Hf2Si3Ti (P-3m1, No. 164); PBEsol (remark: without LO-TO splitting); ω_max(Γ): 395 cm-1
CV (P6_3/mmc, No. 194); r2SCAN; density: 5.79 g/cm^3; cohesion energy: 6.68 eV per atom; D(E_F): 0.29 per eV per atom [lab value: CV (Fm-3m): density 5.77 g/cm³ (specific gravity); CV (NaCl type, Fm-3m): cohesive energy 6.93 eV per atom]
CaMg4O5 (R-3m, No. 166); HSE06; calculated smallest valence-to-conduction band separation at the same k-point: 6.14 eV; density: 3.56 g/cm^3; energy above the lowest-energy combination of other phases: 65 meV/atom
MoO6W (Pmn2_1, No. 31), freestanding sheet, 1 layer; vdW-DF2; cleavage energy: 0.38 J/m2
MnO6SbTl (P312, No. 149); r2SCAN+U; ΔE_f: -1.52 eV per atom
BeO4S (I-4, No. 82), +2.4% biaxial strain in the (001) plane; GLLB-SC; calculated E_g^dir: 11.44 eV
BBiO3 (Pna2_1, No. 33); HSE06; calculated smallest valence-to-conduction band separation at the same k-point: 4.25 eV
B2NdOsRh (Fdd2, No. 43); PET-OMat, quasi-harmonic to first order (on a structure that the potential relaxed and DFT didn't); average linear thermal expansion coefficient at 300 K (machine-learning potential): 5.2 ppm/K; axial thermal expansivity along a at T = 300 K using a machine-learned force field: -32.7 ppm/K; linear thermal expansivity parallel to b at T = 300 K (machine-learned force field): 20.8 ppm/K; MLIP-predicted c-axis CTE at 300 K: 27.4 ppm/K
SeSiTi (103) surface (Pnma, No. 62); r2SCAN+rVV10; surface energy σ: 1.23 J/m2
CuFeS2 (I-42d, No. 122); r2SCAN; CBM effective mass: 1.61 mₑ
Nb2O5 (C2); r2SCAN; calculated band gap E_g: 2.71 eV [lab value: Nb2O5 (phase not stated): band gap 3.4 eV (n-type)]
B3 AlP; PET-OMAD-S (machine-learned potential); volume per atom: 20.5 A^3/atom